DFT results

| Crystal | Symmetry | Theory | Result |
|---|---|---|---|
| LiCa2NiN2 | P4_2/mnm | GGA-PBEsol | unit cell volume (12 atoms) 177.4 Å³ |
| spinel CuRh2S4 | Fd-3m | revTPSS | unit cell volume (Z = 8) 939.1 Å³ |
| Cu2MgSiS4 | Pmn21 | r²SCAN | unit cell volume 298.1 Å³; number of formula units Z 2 |
| Pd3Pt2 | I4/mmm | GGA-PBEsol | unit cell volume 147.0 Å³; number of atoms in the cell 10 |
| Mn2Fe3Ge | I4_1/amd | r²SCAN | unit cell volume 305.3 Å³; number of formula units Z 4 |
| HfSi2O6 | C222 | PET-OMat-S+D3(BJ) (machine-learned potential) | unit cell volume (Z = 2) 306.1 Å³ |
| Bi3SbTe6 | Cm | rev-vdW-DF2 | unit cell volume 684.2 Å³; number of formula units Z 2 |
| ScBiO3 | R3c | r²SCAN | unit cell volume (hexagonal axes) 414.2 Å³; number of atoms in the cell 30; volume per atom 13.81 Å³ |
| Ge3Si3N8 | Pm | GGA-PBE | unit cell volume 164.6 Å³; number of formula units Z 1; volume per atom 11.75 Å³ |
| Al4N3Sb | Pmm2 | DFT-LDA | unit cell volume (8 atoms) 104.3 Å³ |
| Ta2S5 | C2/m | GGA-PBE | unit cell volume 435.7 Å³; number of atoms in the cell 14; volume per atom 31.12 Å³ |
| Mg6Pd2Ga | Immm | r²SCAN | unit cell volume (36 atoms) 695.2 Å³ |
| Sc2Ni6B | Fm-3m | GGA-PBE | unit cell volume 436.7 Å³; number of formula units Z 4; volume per atom 12.13 Å³ |
| MnCoGe | P6_3/mmc | MACE-MPA-0 (machine-learned potential) | unit cell volume (6 atoms) 75.58 Å³ |
| TaNbInC | P-3m1 | HSE | unit cell volume (Z = 2) 124.2 Å³ |
| β-NaFeO2-type MgSiN2 | - | DFT-LDA | unit cell volume (Z = 4) 167.7 Å³; volume per atom 10.48 Å³ |
| Ti2Ir2Sn | P4/mbm | r²SCAN | unit cell volume (10 atoms) 165.8 Å³; volume per atom 16.58 Å³ |
| BaPtGe | P213 | r²SCAN | unit cell volume (Z = 4) 313.2 Å³ |
| IrPdNi2Si2Ge2 | Pm | PET-OMat-S (machine-learned potential) | unit cell volume (Z = 1) 114.7 Å³ |
| KAg2PS4 | I-42m | PET-OMAD-S (machine-learned potential) | unit cell volume 350.4 Å³; number of atoms in the cell 16 |
| MgTi2O4 | Fd-3m | HSEsol | unit cell volume (56 atoms) 588.5 Å³ |
| LiY5Mo2O12 | Cm | r2SCAN+U | unit cell volume 512.4 Å³; number of atoms in the cell 40 |
| Na2SiAs2 | Ibam | r²SCAN | unit cell volume 477.4 Å³; number of atoms in the cell 20 |
| MnNiSe2 | P-3m1 | r²SCAN | unit cell volume (Z = 1) 74.59 Å³; volume per atom 18.65 Å³ |
| diamond (C) | - | WC | unit cell volume 46.00 Å³; number of atoms in the cell 8 |
| BaSr3O3 | R3m | LAK | unit cell volume (hexagonal axes) 597.1 Å³; number of atoms in the cell 21 |
| Ca4Zn2N2BiSb | I4/mmm | PET-OMAD-S (machine-learned potential) | unit cell volume 392.7 Å³; number of formula units Z 2 |
| TaW2Ti4Mo2 | C2/m | GGA-PBEsol | unit cell volume 285.8 Å³; number of formula units Z 2 |
| HfTaN | Cmmm | r2SCAN-L | unit cell volume (12 atoms) 173.2 Å³; volume per atom 14.43 Å³ |
| RbNdTe2 | R-3m | GGA-PBE | unit cell volume (hexagonal axes, Z = 3) 482.0 Å³ |
| rutile-type PdF2 | P42/mnm | GGA-PBE | unit cell volume 85.44 Å³; number of formula units Z 2; volume per atom 14.24 Å³ |
| TaInSe2 | P-6m2 | PET-MAD-S 1.6 (machine-learned potential) | unit cell volume 95.87 Å³; number of formula units Z 1; volume per atom 23.97 Å³ |